Computed values

BLYP predicts that a neutral Fe-on-Pt antisite defect in cubic PtFe3 (#223) (32 atoms/cell) has a density of states within about 0.4 eV of the Fermi level of 0.752 states/eV per atom, a spin polarisation near the Fermi level of -55.97 %, a net spin moment of the cell of 71.44 μB and a largest spin moment on one atom of 2.785 μB.
r²SCAN+SOC predicts that orthorhombic CuSiS3 (#51) has a density of states within about 0.4 eV of the Fermi level of 0.363 states/eV per atom.
DFT (r2SCAN) predicts that hexagonal LuY (#187) (1/1 superlattice) has a density of states within about 0.4 eV of the Fermi level of 1.562 states/eV per atom.
hybrid DFT (HSE06) gives Li substituting for Pd in Mg3PtPd2 (P4/mmm) (25% Li) (remark: doubtful: it relaxed to a cell whose proportions differ from the given one's by over 8%) a density of states within about 0.4 eV of the Fermi level of 0.262 states/eV per atom.
r²SCAN+SOC gives Ca substituting for Pt (site 2 of 2) in D024 TiPt3 (P63/mmc) (1 in 24) a density of states within about 0.4 eV of the Fermi level of 0.538 states/eV per atom.
rSCAN predicts that trigonal Mo3TiS2Te6 (#156) (under 1.5 GPa pressure) has a density of states within about 0.4 eV of the Fermi level of 0.280 states/eV per atom.
DFT (LDA) gives substitutional Sb on the Al site in trigonal AlCo2Si2 (#164) (site fraction 1/6) a density of states within about 0.4 eV of the Fermi level of 0.280 states/eV per atom.
DFT (r2SCAN) predicts that a neutral Ge vacancy (5-fold site) in Ir5Ge7 (I4mm) (36-atom cell) has a density of states within about 0.4 eV of the Fermi level of 0.334 states/eV per atom.
r²SCAN-L predicts that trigonal Zr2WNbS8 (#156) has a density of states within about 0.4 eV of the Fermi level of 0.344 states/eV per atom.
hybrid DFT (HSE06) gives substitutional Rh on the Si site in fluorite-type CoSi2 (#225) (site fraction 1/16) a density of states within about 0.4 eV of the Fermi level of 0.254 states/eV per atom.
DFT (r2SCAN) predicts that orthorhombic In4IrPdLa2 (#38) has a density of states within about 0.4 eV of the Fermi level of 0.566 states/eV per atom, a highest zone-centre vibration of the computed cell of 151.2 cm⁻¹ and an energy of mixing from LaIrIn2 and LaPdIn2 in the Cmcm structure of 7.241 meV/atom.
hybrid DFT (HSE06) predicts that substitutional Ni on the Zn site in tetragonal Ga2ZnIr3 (#123) (site fraction 1/4) has a density of states within about 0.4 eV of the Fermi level of 0.160 states/eV per atom, a spin polarisation near the Fermi level of 0.59 %, a net spin moment of the cell of 1.651 μB and a largest spin moment on one atom of 1.333 μB.
DFT-PBEsol predicts that trigonal Al6FeGe2 (#157) (remark: doubtful) has a density of states within about 0.4 eV of the Fermi level of 0.304 states/eV per atom.
GAM predicts that substitutional Sn on the Al site in AlZr3C2 MAX phase (site fraction 1/6) has a density of states within about 0.4 eV of the Fermi level of 0.283 states/eV per atom.
DFT-PBEsol gives Lu substituting for Sc (site 2 of 3) in Sc3HfC2Sb2 (P3m1) (1 in 12) a density of states within about 0.4 eV of the Fermi level of 0.420 states/eV per atom.
WC gives monoclinic Zn2Ni3B (#12) a density of states within about 0.4 eV of the Fermi level of 0.409 states/eV per atom.
rev-vdW-DF2 gives a neutral missing Zr atom in orthorhombic Al3Au2IrZrHf2 (#38) (36 atoms/cell) a density of states within about 0.4 eV of the Fermi level of 0.599 states/eV per atom.
MVS predicts that KNaNbCl2Br4 (C2/m) (2 + 2 superlattice) has a density of states within about 0.4 eV of the Fermi level of 0.812 states/eV per atom.
r²SCAN+rVV10 gives CdMnSn (P4/nmm) (remark: not the ground state) a density of states within about 0.4 eV of the Fermi level of 0.517 states/eV per atom, a highest zone-centre vibration of the computed cell of 200.7 cm⁻¹ and a largest spin moment on one atom of 4.042 μB.
SOGGA predicts that A15 AlNb3 has a density of states within about 0.4 eV of the Fermi level of 1.279 states/eV per atom.
HSE12s gives substitutional Hf on the Ti site in B11 AgTi (#129) (site fraction 1/16) a density of states within about 0.4 eV of the Fermi level of 0.336 states/eV per atom.
DFT (r2SCAN) gives MgPtGa (P63/mmc) a density of states within about 0.4 eV of the Fermi level of 0.294 states/eV per atom.
hybrid DFT (HSE06) predicts that cubic PdIrSi (#216) has a density of states within about 0.4 eV of the Fermi level of 0.303 states/eV per atom.
SCAN+rVV10 predicts that rhombohedral Cd4Sn3S3Se4 (#160) has a density of states within about 0.4 eV of the Fermi level of 0.071 states/eV per atom.